Simulation summary

PBEsol+DMFT predicts that MnP-type PdGe [Pnma] has an electronic specific heat coefficient of 1.076 mJ/(mol K²).
PBEsol+DMFT predicts that the (010) intermetallic TiAl5 surface [C2/m] (17.1 Å thin film) has an electronic specific heat coefficient of 8.946 mJ/(mol K²).
PBEsol+DMFT gives B2 RuAl [Pm-3m] (-4.5% uniaxial strain along [111], other dimensions held) an electronic specific heat coefficient of 4.132 mJ/(mol K²).
PBEsol+DMFT predicts that CoPtIr2Ge2Si6 [Pm] has an electronic specific heat coefficient of 8.28 mJ/(mol K²).
PBEsol+DMFT gives Sc2TiSe4 (scandium titanium selenide) [Cmmm] (in the unit cell of Sc2HfSe4) an electronic specific heat coefficient of 25.935 mJ/(mol K²).
PBEsol+DMFT gives intermetallic Co2NiAl3 [P4/mmm] an electronic specific heat coefficient of 11.922 mJ/(mol K²).
PBEsol+DMFT predicts that intermetallic Ta4RhFe3 [P4/mmm] (applied [100]–[001] shear of +1.5%) has an electronic specific heat coefficient of 66.944 mJ/(mol K²).
PBEsol+DMFT gives intermetallic TiGa2 [Cmmm] (under uniaxial strain of -1.2% in the [010] direction) an electronic specific heat coefficient of 2.886 mJ/(mol K²).